Q: What does r2SCAN meta-GGA give for W2Fe3Ir4 intermetallic (C2/m)?
A: The formation energy per atom is -0.16 eV atom⁻¹.